Computed values

Calculations on ScAu2Zn2 (space group P21/m) with r²SCAN yield a Sc 3d partial density of states at the Fermi level per eV per Sc atom of 0.67, an Au 5d partial density of states at the Fermi level per eV per Au atom of 0.054 and a Zn 3d partial density of states at the Fermi level per eV per Zn atom of 0.006.
Calculations on triclinic nickel arsenate (Ni₃(AsO₄)₂) (space group P1̄, #2) with r2SCAN+U yield a NN As–O separation of 1.68 angstrom and a NN Ni–O separation of 1.93 angstrom.
With GGA-PBEsol, we obtain for trigonal BaMgAg₂In₂ (space group P3̄m1, #164) (remark: without LO-TO splitting) a maximum zone-center phonon frequency (no LO-TO splitting) of 192 1/cm.
Calculations on MoIrZn (space group P4mm) with r²SCAN yield a real permittivity ε′ at 633 nm of 9.6 and an Im(ε) at 633 nm of 33.
Calculations on monoclinic potassium hexafluorocuprate(III) (K₃CuF₆) (space group P2₁/c, #14) with r²SCAN yield a K 3p orbital occupancy per atom of 6.0, a centroid of the occupied K 3p PDOS (E_VBM = 0) of -9.99 eV, a Cu 3d orbital occupancy per atom of 8.7, a centroid of the occupied Cu 3d PDOS (E_VBM = 0) of -2.96 eV, a F 2p orbital occupancy per atom of 5.7 and a centroid of the occupied F 2p PDOS (E_VBM = 0) of -1.56 eV.
With r²SCAN, we obtain for monoclinic Y₆P₅Se (space group C2/m, #12) an average atomic basin volume of yttrium from Bader analysis of 15.1 Å3, an average atomic basin volume of phosphorus from Bader analysis of 31.0 Å3 and an average atomic basin volume of selenium from Bader analysis of 31.1 Å3.
With r²SCAN, we obtain for triclinic LiAuGe₂Cl₆ (space group P1, #1) a cell volume per atom of 28 Å³ per atom.
Calculations on a LaOBr/BiBrTe heterobilayer with r2SCAN+rVV10 yield an interlayer adhesion energy of 10.2 meV/Å^2, a d_interlayer of 3.61 angstrom and an interface dipole barrier of -0.0739 eV.